Within r²SCAN+rVV10, orthorhombic Sn2CuAgSe4 (Fmm2, No. 42) is found to have a ħω_p (intraband, unscreened) of 2.98 eV, a minimum principal-axis bare plasma energy ħω_p,min of 1.28 eV, a lowest plasmon energy ħω_pl of 15.55 eV, an αs (opaque sample) of 63 % and a spectral extent of optical hyperbolicity of 0.52 eV.
monoclinic Ga2La3Si4 (C2/m, No. 12) was studied in r2SCAN, where its ħω_p (intraband, unscreened) equals 3.97 eV, its minimum principal-axis bare plasma energy ħω_p,min equals 3.27 eV, its lowest plasmon energy ħω_pl equals 13.61 eV, its negative of the ratio of the real to the imaginary part of the permittivity at 633 nm equals 0.11, its αs (opaque sample) equals 44 % and its fraction of daylight transmitted by a 10-nm-thick film equals 30 %.
Within r2SCAN, tetragonal ZrHfGe (I4/mmm, No. 139) is found to have a ħω_p (intraband, unscreened) of 4.14 eV, a minimum principal-axis bare plasma energy ħω_p,min of 3.31 eV, a lowest plasmon energy ħω_pl of 17.50 eV, an αs (opaque sample) of 44 %, a fraction of daylight transmitted by a 10-nm-thick film of 25 % and a spectral extent of optical hyperbolicity of 0.00 eV.
trigonal Zn2La3Ge (P-3m1, No. 164) was studied in r2SCAN, where its ħω_p (intraband, unscreened) equals 3.04 eV, its minimum principal-axis bare plasma energy ħω_p,min equals 2.98 eV, its lowest plasmon energy ħω_pl equals 12.26 eV, its negative of the ratio of the real to the imaginary part of the permittivity at 633 nm equals 0.27, its αs (opaque sample) equals 42 % and its fraction of daylight transmitted by a 10-nm-thick film equals 25 %.
rhombohedral CuRh4Ti3 (R-3m, No. 166) was studied in r2SCAN, where its ħω_p (intraband, unscreened) equals 3.10 eV, its minimum principal-axis bare plasma energy ħω_p,min equals 2.73 eV, its lowest plasmon energy ħω_pl equals 10.99 eV, its αs (opaque sample) equals 45 %, its fraction of daylight transmitted by a 10-nm-thick film equals 17 % and its spectral extent of optical hyperbolicity equals 0.00 eV.
tetragonal Al3InPt4Y2 (P-4m2, No. 115) was studied in r2SCAN, where its ħω_p (intraband, unscreened) equals 4.22 eV, its minimum principal-axis bare plasma energy ħω_p,min equals 2.56 eV, its lowest plasmon energy ħω_pl equals 13.90 eV, its negative of the ratio of the real to the imaginary part of the permittivity at 633 nm equals 0.55, its αs (opaque sample) equals 37 % and its fraction of daylight transmitted by a 10-nm-thick film equals 39 %.
W2Mo (I4/mmm) was studied in r2SCAN, where its ħω_p (intraband, unscreened) equals 7.66 eV, its lowest plasmon energy ħω_pl equals 10.54 eV, its αs (opaque sample) equals 37 %, its fraction of daylight transmitted by a 10-nm-thick film equals 16 %, its spectral extent of optical hyperbolicity equals 0.00 eV and its average interband ε₂ between 800 and 2500 nm equals 20.
tetragonal AlGa6Sc (P4/mmm, No. 123) was studied in r2SCAN, where its ħω_p (intraband, unscreened) equals 6.81 eV, its minimum principal-axis bare plasma energy ħω_p,min equals 6.71 eV, its lowest plasmon energy ħω_pl equals 14.34 eV, its negative of the ratio of the real to the imaginary part of the permittivity at 633 nm equals 1.0, its αs (opaque sample) equals 19 % and its fraction of daylight transmitted by a 10-nm-thick film equals 9 %.
Y2RuRh (P4/mmm) was studied in r2SCAN, where its ħω_p (intraband, unscreened) equals 5.76 eV, its minimum principal-axis bare plasma energy ħω_p,min equals 5.65 eV, its lowest plasmon energy ħω_pl equals 11.46 eV, its negative of the ratio of the real to the imaginary part of the permittivity at 633 nm equals 0.17, its αs (opaque sample) equals 41 % and its fraction of daylight transmitted by a 10-nm-thick film equals 38 %.
Within r2SCAN, Sr3RhTi2O9 (P4/mmm) is found to have a ħω_p (intraband, unscreened) of 2.08 eV, a minimum principal-axis bare plasma energy ħω_p,min of 0.03 eV, a lowest plasmon energy ħω_pl of 0.98 eV, a width of the transparency window above the plasmon of 0.48 eV, an αs (opaque sample) of 77 % and a fraction of daylight transmitted by a 10-nm-thick film of 80 %.
Within r2SCAN, ScRu4Sn6 (I-42m) is found to have a ħω_p (intraband, unscreened) of 1.46 eV, a minimum principal-axis bare plasma energy ħω_p,min of 1.36 eV, a lowest plasmon energy ħω_pl of 16.23 eV, an αs (opaque sample) of 53 %, a fraction of daylight transmitted by a 10-nm-thick film of 26 % and a spectral extent of optical hyperbolicity of 0.00 eV.
Sc6RhTe2 (P-62m) was studied in r2SCAN, where its ħω_p (intraband, unscreened) equals 2.00 eV, its minimum principal-axis bare plasma energy ħω_p,min equals 1.48 eV, its lowest plasmon energy ħω_pl equals 15.18 eV, its negative of the ratio of the real to the imaginary part of the permittivity at 633 nm equals 0.18, its αs (opaque sample) equals 48 % and its fraction of daylight transmitted by a 10-nm-thick film equals 39 %.
Within r2SCAN, orthorhombic SnPd3Mg3 (Cmmm, No. 65) is found to have a ħω_p (intraband, unscreened) of 5.02 eV, a minimum principal-axis bare plasma energy ħω_p,min of 3.96 eV, a lowest plasmon energy ħω_pl of 12.02 eV, a negative of the ratio of the real to the imaginary part of the permittivity at 633 nm of 1.2, an αs (opaque sample) of 31 % and a fraction of daylight transmitted by a 10-nm-thick film of 49 %.
monoclinic RhRu2 (Cm, No. 8) was studied in r2SCAN, where its ħω_p (intraband, unscreened) equals 7.06 eV, its minimum principal-axis bare plasma energy ħω_p,min equals 6.52 eV, its lowest plasmon energy ħω_pl equals 10.30 eV, its negative of the ratio of the real to the imaginary part of the permittivity at 633 nm equals 0.17, its αs (opaque sample) equals 25 % and its fraction of daylight transmitted by a 10-nm-thick film equals 6 %.
monoclinic La6As2PS3 (C2/m, No. 12) was studied in r²SCAN+rVV10, where its ħω_p (intraband, unscreened) equals 4.00 eV, its minimum principal-axis bare plasma energy ħω_p,min equals 3.83 eV, its lowest plasmon energy ħω_pl equals 1.53 eV, its width of the transparency window above the plasmon equals 0.47 eV, its αs (opaque sample) equals 56 % and its fraction of daylight transmitted by a 10-nm-thick film equals 68 %.
cubic Zn4CrHf (F-43m, No. 216) was studied in r2SCAN, where its ħω_p (intraband, unscreened) equals 2.73 eV, its lowest plasmon energy ħω_pl equals 13.05 eV, its αs (opaque sample) equals 46 %, its fraction of daylight transmitted by a 10-nm-thick film equals 18 % and its average interband ε₂ between 800 and 2500 nm equals 24.
tetragonal Ni2LaSi2 (P4/nmm, No. 129) was studied in r2SCAN, where its ħω_p (intraband, unscreened) equals 4.35 eV, its minimum principal-axis bare plasma energy ħω_p,min equals 2.90 eV, its lowest plasmon energy ħω_pl equals 15.42 eV, its αs (opaque sample) equals 44 %, its fraction of daylight transmitted by a 10-nm-thick film equals 34 % and its spectral extent of optical hyperbolicity equals 0.00 eV.
Within r2SCAN, tetragonal Zn2EuGe2 (I4/mmm, No. 139) is found to have a ħω_p (intraband, unscreened) of 3.66 eV, a minimum principal-axis bare plasma energy ħω_p,min of 3.56 eV, a lowest plasmon energy ħω_pl of 14.37 eV, an αs (opaque sample) of 47 %, a fraction of daylight transmitted by a 10-nm-thick film of 21 % and a spectral extent of optical hyperbolicity of 0.00 eV.
Within r2SCAN, rhombohedral SnZr6N (R-3, No. 148) is found to have a ħω_p (intraband, unscreened) of 2.29 eV, a minimum principal-axis bare plasma energy ħω_p,min of 2.24 eV, a lowest plasmon energy ħω_pl of 15.61 eV, an αs (opaque sample) of 45 %, a fraction of daylight transmitted by a 10-nm-thick film of 22 % and a spectral extent of optical hyperbolicity of 0.00 eV.
tetragonal Ga5Rh4Ru (P4/mmm, No. 123) was studied in r2SCAN, where its ħω_p (intraband, unscreened) equals 4.43 eV, its minimum principal-axis bare plasma energy ħω_p,min equals 4.15 eV, its lowest plasmon energy ħω_pl equals 19.57 eV, its αs (opaque sample) equals 47 %, its fraction of daylight transmitted by a 10-nm-thick film equals 28 % and its spectral extent of optical hyperbolicity equals 0.00 eV.
hexagonal Sn2Pt4SrBa (P-6m2, No. 187) was studied in r2SCAN, where its ħω_p (intraband, unscreened) equals 5.71 eV, its minimum principal-axis bare plasma energy ħω_p,min equals 1.65 eV, its lowest plasmon energy ħω_pl equals 11.33 eV, its negative of the ratio of the real to the imaginary part of the permittivity at 633 nm equals 0.59, its αs (opaque sample) equals 39 % and its fraction of daylight transmitted by a 10-nm-thick film equals 49 %.
Within r2SCAN, Heusler InAu2La (Fm-3m, No. 225) is found to have a ħω_p (intraband, unscreened) of 5.76 eV, a lowest plasmon energy ħω_pl of 12.06 eV, a negative of the ratio of the real to the imaginary part of the permittivity at 633 nm of 1.4, an αs (opaque sample) of 30 %, a fraction of daylight transmitted by a 10-nm-thick film of 51 % and an average interband ε₂ between 800 and 2500 nm of 42.
YCo4Al8 (I4/mmm) was studied in r2SCAN, where its ħω_p (intraband, unscreened) equals 3.28 eV, its minimum principal-axis bare plasma energy ħω_p,min equals 2.63 eV, its lowest plasmon energy ħω_pl equals 17.49 eV, its αs (opaque sample) equals 43 %, its fraction of daylight transmitted by a 10-nm-thick film equals 30 % and its spectral extent of optical hyperbolicity equals 0.00 eV.
Within r2SCAN, tetragonal AuCu3Ca2As4 (P-4m2, No. 115) is found to have a ħω_p (intraband, unscreened) of 4.30 eV, a minimum principal-axis bare plasma energy ħω_p,min of 2.42 eV, a lowest plasmon energy ħω_pl of 14.85 eV, an αs (opaque sample) of 48 %, a fraction of daylight transmitted by a 10-nm-thick film of 33 % and a spectral extent of optical hyperbolicity of 0.51 eV.
monoclinic Ga3Ba2Si2 (C2/m, No. 12) was studied in r2SCAN, where its ħω_p (intraband, unscreened) equals 3.33 eV, its minimum principal-axis bare plasma energy ħω_p,min equals 2.04 eV, its lowest plasmon energy ħω_pl equals 11.42 eV, its αs (opaque sample) equals 49 %, its fraction of daylight transmitted by a 10-nm-thick film equals 22 % and its spectral extent of optical hyperbolicity equals 0.00 eV.
orthorhombic Ti6C4As (Cmcm, No. 63) was studied in r2SCAN, where its ħω_p (intraband, unscreened) equals 2.42 eV, its minimum principal-axis bare plasma energy ħω_p,min equals 1.63 eV, its lowest plasmon energy ħω_pl equals 21.23 eV, its αs (opaque sample) equals 49 %, its fraction of daylight transmitted by a 10-nm-thick film equals 25 % and its spectral extent of optical hyperbolicity equals 0.00 eV.
Within r²SCAN+rVV10, hexagonal Pt3Fr5N3 (P-62m, No. 189) is found to have a ħω_p (intraband, unscreened) of 3.61 eV, a minimum principal-axis bare plasma energy ħω_p,min of 0.27 eV, a lowest plasmon energy ħω_pl of 3.62 eV, a width of the transparency window above the plasmon of 0.00 eV and an αs (opaque sample) of 64 %.
Within r2SCAN, monoclinic TiSc2P3 (C2/m, No. 12) is found to have a ħω_p (intraband, unscreened) of 3.87 eV, a minimum principal-axis bare plasma energy ħω_p,min of 3.79 eV, a lowest plasmon energy ħω_pl of 18.37 eV, an αs (opaque sample) of 54 %, a fraction of daylight transmitted by a 10-nm-thick film of 31 % and a spectral extent of optical hyperbolicity of 0.00 eV.
Within r2SCAN, tetragonal Pt2FeSc (P4/mmm, No. 123) is found to have a ħω_p (intraband, unscreened) of 4.32 eV, a minimum principal-axis bare plasma energy ħω_p,min of 3.10 eV, a lowest plasmon energy ħω_pl of 12.33 eV, an αs (opaque sample) of 43 %, a fraction of daylight transmitted by a 10-nm-thick film of 19 % and a spectral extent of optical hyperbolicity of 0.00 eV.
Within r2SCAN, orthorhombic AlMoSc (Amm2, No. 38) is found to have a ħω_p (intraband, unscreened) of 2.66 eV, a minimum principal-axis bare plasma energy ħω_p,min of 1.73 eV, a lowest plasmon energy ħω_pl of 16.97 eV, a negative of the ratio of the real to the imaginary part of the permittivity at 633 nm of 0.09, an αs (opaque sample) of 39 % and a fraction of daylight transmitted by a 10-nm-thick film of 19 %.
Within r2SCAN, Zr2Au3Al2 (C2/m) is found to have a ħω_p (intraband, unscreened) of 2.73 eV, a minimum principal-axis bare plasma energy ħω_p,min of 1.89 eV, a lowest plasmon energy ħω_pl of 13.78 eV, an αs (opaque sample) of 44 %, a fraction of daylight transmitted by a 10-nm-thick film of 20 % and a spectral extent of optical hyperbolicity of 0.00 eV.
hexagonal ZrHfCSe (P6_3mc, No. 186) was studied in r2SCAN, where its ħω_p (intraband, unscreened) equals 3.08 eV, its minimum principal-axis bare plasma energy ħω_p,min equals 2.38 eV, its lowest plasmon energy ħω_pl equals 20.35 eV, its negative of the ratio of the real to the imaginary part of the permittivity at 633 nm equals 0.16, its αs (opaque sample) equals 49 % and its fraction of daylight transmitted by a 10-nm-thick film equals 43 %.